Simulation summary

Crystal, Symmetry, Case, Theory, Remark, Total energy minus that of the P3m1 configuration in which 20% of pairs are unlike [meV per atom]
C5 Nb2 Si2 Zr1, P3m1, "ordering with P3m1 symmetry, 30% of pairs unlike", BEEF-vdW, doubtful: it includes the strain energy of another functional's geometry, 20.41